First-principles data

Crystal, Space group, Theory, Result
Hf4NbS8Te2, "P3m1, trigonal", rVV10, volume of the conventional unit cell 355.9 Å³; number of formula units Z 1
Co7Ir2Ru3, "P3m1, trigonal", DFT-PBEsol, cell volume V 143.2 Å³; number of atoms in the cell 12; volume per atom 11.94 Å³